Simulation summary

Within GFN1-xTB (tight binding), α-tin (space group #227) is found to have a cell volume V (8 atoms) of 275.5 Å³.
Within DFT (r2SCAN), hexagonal Ti<sub>2</sub>Mn<sub>3</sub>Ge<sub>3</sub>O (space group #193) is found to have a cell volume V of 258.8 Å³ and a number of atoms in the cell of 18.
tetragonal Zr<sub>8</sub>B<sub>3</sub> (space group #139) was studied in DFT (r2SCAN), where its cell volume V (Z = 2) equals 436.0 Å³.
tetragonal K<sub>2</sub>ZnO<sub>2</sub> (space group #139) was studied in DFT (LDA), where its cell volume V equals 180.1 Å³, its number of formula units Z equals 2 and its volume per atom equals 18.01 Å³.
Within r2SCAN+U, the magnesium nickel manganese oxide MgNiMn3O8 (space group P63mc, #186) is found to have a cell volume V of 263.4 Å³ and a number of formula units Z of 2.
Within DFT (r2SCAN), orthorhombic La<sub>2</sub>Cu<sub>2</sub>Al<sub>5</sub>Ga (space group #38) is found to have a cell volume V (20 atoms) of 389.0 Å³ and a volume per atom of 19.45 Å³.
Within DFT (PBEsol), cubic ZrCo<sub>3</sub> (space group #221) is found to have a cell volume V (Z = 1) of 50.00 Å³.
Within PET-OMat-S (machine-learned potential), tetragonal IrMn (space group #123) is found to have a cell volume V of 26.60 Å³, a number of atoms in the cell of 2 and a volume per atom of 13.30 Å³.
Nb2PtGa (space group P4/mmm) was studied in DFT (r2SCAN), where its cell volume V equals 65.04 Å³ and its number of formula units Z equals 1.
Within GFN1-xTB (tight binding), rhombohedral SiSn (space group #160) is found to have a cell volume V (hexagonal axes) of 656.2 Å³ and a number of formula units Z of 12.
Within DFT (PBE), tetragonal Ba<sub>2</sub>BiNbO<sub>6</sub> (space group #123) is found to have a cell volume V (10 atoms) of 162.6 Å³.
Mn3OsO6 (space group P1) was studied in r2SCAN+U, where its cell volume V equals 110.5 Å³, its number of atoms in the cell equals 10 and its volume per atom equals 11.05 Å³.
rhombohedral Ba<sub>2</sub>CuZn (space group #160) was studied in MS1, where its cell volume V (hexagonal axes, 12 atoms) equals 458.5 Å³.
Within HSEsol, CsGaP (space group P42/mcm) is found to have a cell volume V of 553.4 Å³ and a number of formula units Z of 4.
Sr4Li3AgTe4F4 (space group I-42m) was studied in DFT (r2SCAN), where its cell volume V (32 atoms) equals 712.6 Å³.
tetragonal MoRu<sub>4</sub>Al<sub>3</sub> (space group #123) was studied in hybrid DFT (HSE06), where its cell volume V (Z = 1) equals 107.6 Å³.
rhombohedral ordered Si<sub>0.5</sub>Ge<sub>0.25</sub>Sn<sub>0.25</sub> (space group #160) was studied in DFT (PBEsol), where its cell volume V (hexagonal axes) equals 287.6 Å³ and its number of atoms in the cell equals 12.
Within DFT (r2SCAN), rhombohedral CuPdF<sub>6</sub> (space group #148) is found to have a cell volume V (hexagonal axes) of 285.8 Å³, a number of atoms in the cell of 24 and a volume per atom of 11.91 Å³.
tetragonal Mo<sub>2</sub>Al<sub>3</sub> (space group #139) was studied in rev-vdW-DF2, where its cell volume V equals 153.3 Å³, its number of atoms in the cell equals 10 and its volume per atom equals 15.33 Å³.
hexagonal Ca<sub>2</sub>HfCrC<sub>2</sub>N<sub>2</sub> (space group #194) was studied in DFT (r2SCAN), where its cell volume V (Z = 2) equals 199.0 Å³.
orthorhombic Si<sub>3</sub>GeC<sub>2</sub> (space group #36) was studied in hybrid DFT (HSE06), where its cell volume V equals 314.5 Å³, its number of formula units Z equals 4 and its volume per atom equals 13.10 Å³.
orthorhombic NbWB<sub>2</sub> (space group #38) was studied in DFT (r2SCAN), where its cell volume V (Z = 2) equals 86.64 Å³.
SiSbTe2S (space group P1, #1) was studied in rev-vdW-DF2, where its cell volume V equals 295.2 Å³ and its number of formula units Z equals 2.
Within MS0, tetragonal Cu<sub>2</sub>InGaS<sub>4</sub> (space group #82) is found to have a cell volume V of 319.2 Å³ and a number of atoms in the cell of 16.